PBEsol run on Zn2MgS3 (P3m1) finished: formation energy per atom = -1.0 eV atom⁻¹
r2SCAN run on RhPTe (P2_13) finished: formation energy per atom = -0.6 eV atom⁻¹
r2SCAN run on Yb2OS2 (P2_1/c) finished: worst-axis ρ0λ = 370 ×10⁻¹⁶ Ω m², transport spin polarization = -76 %
r2SCAN run on In3PdSr3Ge2 (P-62m) finished: average Bader volume per Sr atom = 19.5 Å3, average Bader volume per Pd atom = 26.4 Å3, average Bader volume per In atom = 26.7 Å3, average Bader volume per Ge atom = 32.6 Å3
r2SCAN run on CoSc3 (Pnma) finished: maximum integrated spin magnetization within an atomic sphere = 0.74 μB, splitting between spin-up and spin-down bands averaged over the top 1 eV of filled states = 0.017 eV, mean spin-splitting energy over the first 1 eV of the unoccupied bands = 0.014 eV, largest transport spin polarization = 7 %, energy of the lowest competing magnetic order relative to the lowest altermagnetic order = 2.3 meV per magnetic atom
r2SCAN run on BaYSn3 (Cmcm) finished: main component Vzz of the EFG tensor at Ba = -4.80 ×10²¹ V/m², EFG asymmetry parameter η at the Ba site = 0.45, Ba quadrupolar coupling magnitude = 27.4 MHz, max. NQR freq. (Ba) = 14.2 MHz, main component Vzz of the EFG tensor at Y = 1.48 ×10²¹ V/m², EFG asymmetry parameter η at the Y site = 0.02
r2SCAN+rVV10 shifted to the HSE06 gap run on Ba8RhP3Cl4 (R-3m) finished: no(589 nm) = 3.64, n (E ∥ c, λ = 589 nm) = 3.34
r2SCAN run on Ga5InPd (P4/mmm) finished: bare intraband plasma frequency ħω_p = 8.27 eV, smallest principal Drude plasma energy ħω_p = 7.78 eV, first (lowest) plasmon energy = 13.24 eV, plasmonic FOM (−Re ε/Im ε) at 633 nm = 1.7, solar-weighted absorptance of an optically thick sample = 14 %, visible light transmittance of a 10 nm film = 13 %